r²SCAN+rVV10 predicts that AgNiTe4 in P2/m has a CIELAB lightness L* of 87, a CIELAB a* of 1, a b* of 4 and a CIE 1976 a,b chroma of 4.

PBEsol gives ordered Mg0.5Cd0.5Te in I-42d, no. 122 a lowest zone-center optical phonon frequency (negative if imaginary) of 38.99 cm⁻¹, an average lattice thermal conductivity at 300 K of 4.549 W/m-K, a phonon thermal conductivity perpendicular to the c-axis at 300 K of 4.419 W/m-K, a c-axis κ_lat at 300 K of 4.810 W/m-K and an orientation-averaged phonon thermal conductivity at 300 K for isotopically pure material of 4.620 W/m-K.